Simulation summary

Compound	Space group	Theory	Result
CrF3	R-3c	PBE0	cell volume (hexagonal axes) 298.3 Å³; number of formula units Z 6
intermetallic PtPb<sub>2</sub>	P31m	DFT-r2SCAN	unit-cell volume 235.0 Å³; number of formula units Z 3
Sr<sub>3</sub>Ni<sub>2</sub>PuO<sub>9</sub> (strontium nickel plutonium oxide)	P-3m1	r²SCAN+U	volume of the unit cell (15 atoms) 190.3 Å³
tantalum tetratelluride	P4/mcc	optB88-vdW	cell volume (Z = 2) 309.4 Å³
Ga2Te3	C2/m	PET-OMAD-S+D3(BJ) (machine-learned potential)	unit cell volume 563.3 Å³; number of atoms in the cell 20
ordered Sn<sub>0.125</sub>Ge<sub>0.25</sub>Si<sub>0.625</sub>	Cm	MACE-MPA-0 (machine-learned potential)	cell volume 365.0 Å³; number of atoms in the cell 16
Ba<sub>5</sub>Hg<sub>2</sub>Sb<sub>4</sub>O<sub>2</sub>	C2/m	r²SCAN+rVV10	unit cell volume 760.0 Å³; number of formula units Z 2
B19 MoRh	-	DFT (LDA)	volume of the conventional unit cell (4 atoms) 55.95 Å³
Mo3As2O12	P31m	DFT-PBE	volume of the conventional unit cell 280.2 Å³; number of formula units Z 1
copper(I) ferrite	P4<sub>2</sub>/mmc	DFT-HSE06	volume of the unit cell (8 atoms) 114.3 Å³
intermetallic NbRh	Pmma	HSEsol	conventional cell volume (12 atoms) 181.2 Å³; volume per atom 15.10 Å³
FeNiSi<sub>2</sub>O<sub>6</sub>	R-3	DFT-PBE	volume of the conventional unit cell (hexagonal axes, Z = 3) 326.1 Å³; volume per atom 10.87 Å³
ordered HfSn<sub>0.5</sub>Ge<sub>0.5</sub>O<sub>4</sub>	Immm	DFT-PBEsol	cell volume 278.3 Å³; number of atoms in the cell 24; volume per atom 11.60 Å³
rock-salt MgSe	Fm-3m	DFT-PBE	conventional cell volume 167.1 Å³; number of formula units Z 4; volume per atom 20.89 Å³
intermetallic IrCu<sub>3</sub>Al<sub>8</sub>	C222	DFT-r2SCAN	volume of the unit cell 354.1 Å³; number of formula units Z 2; volume per atom 14.75 Å³
CrTiHfN<sub>3</sub> (chromium titanium hafnium nitride)	I4mm	MACE-MPA-0 (machine-learned potential)	volume of the conventional unit cell (12 atoms) 122.1 Å³